Cd3Se2Te (#157) was studied in PBEsol, where its volume of the unit cell (Z = 2) equals 361.8 Å³.

Within r2SCAN, B3OsRe (#58) is found to have a volume of the unit cell of 191.4 Å³ and a number of atoms in the cell of 20.

TaNbMo2 (P2/m) was studied in PBE, where its volume of the unit cell equals 67.41 Å³, its number of formula units Z equals 1 and its volume per atom equals 16.85 Å³.

KBa2Bi2O7 (I4/mmm) was studied in r2SCAN, where its volume of the unit cell (Z = 2) equals 405.6 Å³.